orthorhombic TiGeO4 in #65 | PET-OMAD-S (machine-learned potential) | unit cell volume (Z = 2) 118.7 Å³
tetragonal Ta2TiMo3 in #123 | LAK | unit cell volume (6 atoms) 102.7 Å³